Calculated properties

DFT-r2SCAN run on Ca3CeNp2N6 (C2/m) finished: convex hull distance ΔE_hull = 7 meV per atom, E_coh per atom = 5.49 eV per atom, crystallographic density D_x = 7.34 g cm⁻³, energy of formation including the spin-orbit interaction = -1.525 eV per atom
DFT-r2SCAN run on monoclinic CaOF (No. 12) (remark: doubtful) finished: m_h* (harmonic average over directions) = 7.571 m₀
r²SCAN+U run on trigonal BaNi(PO4)2 (No. 147) finished: formation enthalpy = -2.29 eV per atom
r²SCAN+U run on Ba2V0.5Fe0.5O4 (No. 14), random solid solution finished: heat of mixing = -131.2 meV per atom, symmetric Margules parameter W = -3.673 eV per shared site, net spin magnetic moment per atom = 0.00 μB per atom, crystallographic density D_x = 5.33 g cm⁻³, deviation from Vegard's law, (V − V_Vegard)/V_Vegard = 1.6 %
DFT-r2SCAN run on (010) orthorhombic SrB2O4 surface (No. 60) finished: surface energy = 0.76 J m-2
DFT-r2SCAN run on tetragonal Y5AlSe4 (No. 87) (remark: metallic, and in good metals electrons carry most of the heat) finished: bulk/shear modulus ratio = 1.60, compressional wave velocity = 5.01 km/s, transverse speed of sound = 2.93 km/s, mean acoustic wave velocity = 3.24 km/s, T_Debye = 331 K, minimum lattice thermal conductivity κ_min = 0.71 W/(m·K)
DFT-r2SCAN run on tetragonal AgHg2AlS4 (No. 121) finished: elastic modulus c11 = 79.4 GPa, elastic modulus c12 = 57.0 GPa, elastic modulus c13 = 56.5 GPa, elastic modulus c33 = 72.5 GPa, elastic modulus c44 = 22.7 GPa, elastic modulus c66 = 26.0 GPa
DFT-r2SCAN run on orthorhombic YScGa2 (No. 38) finished: J_s = 0.052 T, spin polarization at the Fermi level = 32 %
r²SCAN+U+rVV10 run on WCl4 (P-1) finished: elastic modulus c44 = 8.8 GPa, elastic modulus c55 = 7.5 GPa, elastic modulus c66 = 15.7 GPa, elastic modulus c14 = -1.6 GPa, elastic modulus c15 = 0.0 GPa, elastic modulus c16 = 5.3 GPa
DFT-r2SCAN run on (110) tetragonal Co2NiCu2 surface (No. 107), film 6.9 angstroms in thickness finished: workfunction = 4.54 eV
DFT-HSE06 run on triclinic PdSi3P2 (No. 1) finished: calculated min. direct gap = 1.04 eV, calculated band gap including spin-orbit coupling = 0.35 eV
DFT-r2SCAN run on tetragonal ScPd6As (No. 123) finished: 3d orbital population per Sc atom (occupied states) = 1.7, E_F-referenced center of mass of the occupied Sc 3d partial DOS = -2.83 eV, 4d orbital population per Pd atom (occupied states) = 9.3, E_F-referenced center of mass of the occupied Pd 4d partial DOS = -2.93 eV, 4s orbital population per As atom (occupied states) = 1.7, E_F-referenced center of mass of the occupied As 4s partial DOS = -11.43 eV
DFT-r2SCAN run on orthorhombic Y5W2C7 (No. 65) finished: Fermi-level density of states = 0.17 per eV per atom
DFT-r2SCAN run on monoclinic Rb2ThRe2N6 (No. 12) finished: 5d orbital population per Re atom (occupied states) = 4.5, mean energy of the filled rhenium 5d states measured from the valence band edge = -3.76 eV, 2p orbital population per N atom (occupied states) = 4.0, mean energy of the filled nitrogen 2p states measured from the valence band edge = -2.28 eV
r²SCAN with spin–orbit coupling run on P-AuBr finished: relaxation-time-normalized electrical conductivity of the undoped crystal parallel to the a axis at 900 K = 0.00032 ×10¹⁸ per Ω m s, intrinsic c-axis conductivity per unit relaxation time (σ_c/τ) at T = 900 K = 0.00013 ×10¹⁸ per Ω m s
DFT-HSE06 run on (010) monoclinic Cu2HgGeSTe3 surface (No. 8), film 4.2 angstroms in thickness finished: conduction band minimum below the vacuum level = 4.28 eV